Computed values

When rhombohedral Bi₂Se₃ (0001) covered by cubic LaRh₂ (111) is calculated with r2SCAN+rVV10 (remark: this method failed a lab check: work of separation), the work of separation is 1.94 J/m².

We ran r2SCAN+D4 on rhombohedral GeSb₂Se₄ [R3m] and found that its barrier to sliding is 2.38 meV/Å² and its barrier to sliding, at the harder gap if there are two is 2.38 meV/Å².

We ran r²SCAN on cubic Mn-Pd-Zn compound MnPdZn₂ [Fm-3m] and found that its site moments (Mn) is 3.89 μB, its site moments (Pd) is 0.10 μB and its site moments (Zn) is -0.05 μB.

When monoclinic calcium silver zinc silicide CaAgZnSi₂ [C2] is calculated with r²SCAN, the density of states within about 0.4 eV of the Fermi level is 0.197 states/eV per atom and the energy relative to the I-4m2 order is -2.150 meV/atom.

We ran r²SCAN on tetragonal Pd-Cu-Al compound Pd₂CuAl [I4/mmm] and found that its electrons per atom (filled shells, Pd 4d) is 9.4, its band centre from the Fermi level (filled shells, Pd 4d) is -3.66 eV, its electrons per atom (filled shells, Cu 3d) is 9.8, its band centre from the Fermi level (filled shells, Cu 3d) is -2.68 eV, its electrons per atom (filled shells, Al 3p) is 2.2 and its band centre from the Fermi level (filled shells, Al 3p) is -4.09 eV.

When tetragonal Co-Ni-Cu compound CoNi₅Cu₄ [P4/mmm] is calculated with MS1 (remark: doubtful: the average over energy may be far from the value at the Fermi level itself, and can even change the other way), the density of states within about 0.2 eV of the Fermi level is 0.800 states/eV per atom.

We ran r²SCAN on tetragonal Sr-Ru-Ir-Ga compound SrRuIrGa₂ [I-4m2] and found that its resistivity times mean free path along worst axis is 32.1 ×10⁻¹⁶ Ω m².

We ran r²SCAN on tetragonal Sc-Zr-Al compound Sc₄ZrAl₅ [P4/mmm] and found that its electrons per atom (filled shells, Sc 3d) is 2.0, its band centre from the Fermi level (filled shells, Sc 3d) is -2.00 eV, its electrons per atom (filled shells, Zr 4d) is 3.3, its band centre from the Fermi level (filled shells, Zr 4d) is -2.23 eV, its electrons per atom (filled shells, Al 3p) is 2.3 and its band centre from the Fermi level (filled shells, Al 3p) is -2.90 eV.

When tetragonal Mn-Ni-Al compound MnNiAl₂ [P4/mmm] is calculated with r²SCAN, the plasma frequency is 5.43 eV, the rms Fermi velocity is 5.62 ×10⁵ m/s, the resistivity times mean free path is 10.2 ×10⁻¹⁶ Ω m², the lowest plasma frequency is 4.95 eV, the highest plasma frequency is 6.27 eV and the resistivity times mean free path along best axis is 9.65 ×10⁻¹⁶ Ω m².

We ran HSE06 on the (011) orthorhombic BaCu₂Ge₂O₇ surface [Pnma] (half a layer of O termination above half a layer of O and Ge, from the bulk band edges) and found that its surface electron affinity is 3.42 eV.

We ran r²SCAN on orthorhombic NaYSiO₄ [Pnma] and found that its formation energy is -3.22 eV per atom.

We ran r²SCAN on monoclinic potassium sodium zirconium fluoride KNa₂ZrF₈ [P2/m] and found that its hole mass (along a) is 11 m_e.

We ran r²SCAN on tetragonal Sc-Ga-Al compound Sc₅GaAl₂ [I4/mcm] and found that its unscreened plasma energy of free electrons is 2.01 eV, its least unscreened plasma energy over polarisations is 1.60 eV, its lowest plasmon is 13.96 eV, its plasmonic quality −ε1/ε2 at 633 nm is 0.28, its sunlight absorbed by an opaque piece is 44 % and its daylight through a 10 nm film is 37 %.

When tetragonal Ir-Ni compound Ir₈Ni [I4/mmm] is calculated with PET-OMat-S (machine-learned potential), the elastic constant C44 is 216.3 GPa, the Poisson's ratio (Hill average) is 0.256, the longitudinal speed of sound in a polycrystal is 5.197 km/s, the transverse speed of sound in a polycrystal is 2.978 km/s and the elastic Debye temperature is 406.9 K.

We ran r²SCAN on orthorhombic copper cobalt iridium sulfide CuCoIrS₄ [Imma] and found that its mean Bader charge (Cu) is 0.60 e, its mean Bader charge (Co) is 0.81 e, its mean Bader charge (Ir) is 0.64 e and its mean Bader charge (S) is -0.51 e.

We ran r²SCAN on trigonal LaHfSbO₆ [P-31c] and found that its electron effective mass is 0.70 electron masses.

We ran r²SCAN on TaZnAl [Amm2] and found that its mean interband ε2 from 800 to 2500 nm is 36.

When Tiᵢ in monoclinic zirconium titanium oxide Zr₅Ti₇O₂₄ [Pc] is calculated with DD-RSH-CAM, the transition level above valence band (+4/+3) is 4.11 eV, the transition level below conduction band (+4/+3) is 1.67 eV, the transition level above valence band (+3/+2) is 4.13 eV, the transition level below conduction band (+3/+2) is 1.66 eV, the transition level above valence band (+2/+1) is 4.45 eV and the transition level below conduction band (+2/+1) is 1.34 eV.

We ran HSE06 on tetragonal Ca-Cd-Ga compound CaCdGa₃ [I-4m2] and found that its volume is 21.3 Å³ per atom.

We ran r2SCAN with HSE06 band edges on Sc vacancy in wolframite-type ScTaO4 [P2/c] (remark: further charges may be stable) and found that its transition level above valence band (+2/+1) is 1.39 eV, its transition level below conduction band (+2/+1) is 4.41 eV, its transition level above valence band (+1/-3) is 1.49 eV and its transition level below conduction band (+1/-3) is 4.31 eV.

When hexagonal Hf-Ir-Au-Al compound Hf₃Ir₂AuAl₃ [P-62m] is calculated with r²SCAN, the reflectance (450 nm) is 53 %, the reflectance (550 nm) is 51 %, the reflectance (633 nm) is 57 % and the reflectance (650 nm) is 57 %.

When tetragonal hafnium palladium hydride Hf₂PdH₂ [I4/mmm] is calculated with r²SCAN, the formation energy is -0.55 eV per atom.

We ran SOGGA on trigonal Hg₅ZnS₂Te₄ [P3m1] (+2% strain applied along the [1-100] axis) and found that its volume is 30.0 Å³ per atom.

We ran r2SCAN+U on the (110) Ruddlesden-Popper Sr₂MnO₄ surface (half a layer of O termination above Sr₂MnO₂) and found that its filled surface states above valence top is 0.43 eV and its tensile surface stress averaged over directions is 0.5 N/m.